We ran PET-OMAD-S (machine-learned potential) on MoP (P-6m2) and found that its cell volume V (2 atoms) is 28.15 Å³.
We ran r2SCAN+rVV10 on CaIrRuGe2 (I-4m2) and found that its volume of the conventional unit cell (10 atoms) is 177.9 Å³ and its volume per atom is 17.79 Å³.
We ran hybrid DFT (HSE06) on Hf3ZnO (Cmcm) and found that its volume of the conventional unit cell is 327.1 Å³, its number of atoms in the cell is 20 and its volume per atom is 16.36 Å³.
We ran PET-OMAD-S (machine-learned potential) on Mg3Pd2Cu (P4/mmm) and found that its volume of the unit cell is 92.47 Å³ and its number of formula units Z is 1.
When Y2HfO5 (P2_1/c) is calculated with DFT (r2SCAN), the unit cell volume (Z = 4) is 423.0 Å³.
We ran MACE-MPA-0+D3(BJ) (machine-learned potential) on Sn2As2Se5 (P-3m1) and found that its conventional cell volume (9 atoms) is 216.3 Å³.
When alpha-quartz GeO2 (P3221) is calculated with DFT (PBEsol), the volume of the conventional unit cell is 122.8 Å³ and the number of formula units Z is 3.
When Ta3Cr2 (R-3m) is calculated with DFT (r2SCAN), the cell volume V (hexagonal axes) is 230.5 Å³, the number of formula units Z is 3 and the volume per atom is 15.37 Å³.
We ran PET-OMat-S (machine-learned potential) on Cd7S2Se2Te3 (R3m) and found that its unit cell volume (hexagonal axes) is 1320 Å³ and its number of atoms in the cell is 42.
When Sr2MgIn2N4 (P2_1/c) is calculated with DFT (r2SCAN), the unit cell volume (36 atoms) is 589.3 Å³.
When Cd3CTe (Pmmm) is calculated with DFT (PBE), the unit cell volume is 117.0 Å³, the number of atoms in the cell is 5 and the volume per atom is 23.40 Å³.
When NbNi2Mg (P4/mmm) is calculated with OFR2, the unit cell volume is 58.47 Å³ and the number of atoms in the cell is 4.
When SbB5As4O20 (I-4) is calculated with r2SCAN+rVV10, the cell volume V is 690.0 Å³, the number of atoms in the cell is 60 and the volume per atom is 11.50 Å³.
When MgCd2Se3 (P3m1) is calculated with DFT (PBEsol), the conventional cell volume (6 atoms) is 165.2 Å³ and the volume per atom is 27.53 Å³.
We ran PET-OMat-S (machine-learned potential) on Mo2TaVC2 (Cm) and found that its cell volume is 151.4 Å³ and its number of atoms in the cell is 12.
When Fe2AsP (Pmc2_1) is calculated with DFT (r2SCAN), the cell volume is 101.2 Å³, the number of formula units Z is 2 and the volume per atom is 12.65 Å³.
When CaAl (P6_3/mmc) is calculated with MACE-MPA-0 (machine-learned potential) (remark: doubtful: it relaxed to a cell whose proportions differ from the given one's by over 8%), the cell volume V is 247.3 Å³ and the number of formula units Z is 4.
When Cu3V4S8 (Cm) is calculated with DFT (r2SCAN), the unit cell volume is 508.2 Å³ and the number of atoms in the cell is 30.
When corundum-type V2O3 (R-3c) is calculated with MACE-MPA-0 (machine-learned potential), the conventional cell volume (hexagonal axes, 30 atoms) is 319.5 Å³.
When SnSi4C5 (R3m) is calculated with DFT (r2SCAN), the cell volume (hexagonal axes) is 342.6 Å³ and the number of formula units Z is 3.
We ran PET-OMat-S (machine-learned potential) on SnGe3 (P3m1) and found that its unit cell volume is 108.3 Å³ and its number of atoms in the cell is 4.
We ran MACE-MPA-0 (machine-learned potential) on SbGaNAs (Pmm2) and found that its cell volume V (4 atoms) is 80.42 Å³ and its volume per atom is 20.10 Å³.
We ran DFT (r2SCAN) on Fe6Ga2Al (C2/m) and found that its cell volume is 225.6 Å³ and its number of atoms in the cell is 18.
We ran optB88-vdW on CSe2 (P42/mnm) and found that its cell volume V (Z = 2) is 180.4 Å³ and its volume per atom is 30.06 Å³.
When SrLaAu2 (Fm-3m) is calculated with DFT (r2SCAN), the volume of the conventional unit cell (16 atoms) is 430.6 Å³.
When TlAg3Se2 (P-3m1) is calculated with hybrid DFT (HSE06), the unit cell volume is 183.1 Å³ and the number of formula units Z is 1.
We ran DFT (PBEsol) on LaFeO3 (Pm-3m) and found that its unit cell volume is 55.19 Å³ and its number of atoms in the cell is 5.
We ran DFT (LDA) on CdHg3Te4 (P-43m) and found that its unit cell volume (8 atoms) is 269.0 Å³ and its volume per atom is 33.63 Å³.
When Sr3SSe2 (P-3m1) is calculated with DFT (r2SCAN), the unit cell volume is 178.4 Å³, the number of atoms in the cell is 6 and the volume per atom is 29.74 Å³.
When Cd2MnNbO6 (C2) is calculated with r2SCANh (remark: not the ground state), the unit cell volume is 231.5 Å³ and the number of formula units Z is 2.
We ran r2SCAN+rVV10 on BiMnTe2I (R3m) and found that its unit-cell volume (hexagonal axes) is 491.1 Å³, its number of formula units Z is 3 and its volume per atom is 32.74 Å³.
We ran hybrid DFT (HSE06) on GeSi7C2 (Imm2) and found that its volume of the conventional unit cell (20 atoms) is 313.4 Å³.